| Formula | measured | Functional | μ<sub>spin</sub>(Cr) [μB] |
|---|---|---|---|
| bcc Cr | ordered moment 0.4 μB (bcc, for Cr, approximate value) | DFT (PBE) | 1.02 |